{"compound": "CuCr2S4", "space_group": "No. 62", "method": "r²SCAN", "energy above hull [meV/atom]": 103, "cohesive energy [eV/atom]": 4.03, "states at Fermi level [per eV per atom]": 0.52, "unenhanced Sommerfeld coefficient [mJ/(mol K²)]": 8.68, "density [g/cm³]": 4.14}
{"compound": "MnNiZn6", "space_group": "I4/mmm", "system": "at 6 GPa", "method": "PBEsol+DMFT", "electronic heat capacity coefficient γ [mJ/(mol K²)]": 13.144}